Calculated properties

crystal & symmetry & method & mean linear expansion coefficient α at 300 K [ppm/°C] & Grüneisen coefficient at a temperature of 300 K & heat capacity at constant pressure (300 K) [J/(mol K)] & entropy (298.15 K) [J/(mol K)] \\
\hline
PdPt3Al8 & Pm-3m & PET-OMAD-S (machine-learned potential) & 7.722 & 1.369 & 274.6 & 342.5 \\